{"formula": "Ca2LaNbO6", "sg": "Pc", "case": "Ca vacancy, site 2a at 0.23 0.25 0.75, in the growth that favours it most", "xc": "r2SCAN with HSE06 band edges", "remark": "further charges may be stable", "formation energy with Fermi level in mid gap [eV]": 0.77}
{"formula": "NaBS2 (sodium metathioborate)", "sg": "R-3c", "case": "missing S atom, 18e (0.24, 0, 0.25), under optimal growth conditions for forming this defect", "xc": "r2SCAN with HSE06 band edges", "remark": "further charges may be stable", "formation energy with Fermi level in mid gap [eV]": 2.92}
{"formula": "CuAlSeS", "sg": "I212121", "case": "F on Se's site, in the growth that favours it most", "xc": "r2SCAN with HSE06 band edges", "formation energy with Fermi level in mid gap [eV]": 2.10}
{"formula": "Al2CaBa2As4", "sg": "C2/m", "case": "missing As atom, Wyckoff position 4i (0.47, 0, 0.25), at the chemical potential limit that most favours the defect", "xc": "r2SCAN+rVV10 with HSE06 band edges", "remark": "further charges may be stable", "formation energy with Fermi level in mid gap [eV]": 0.57}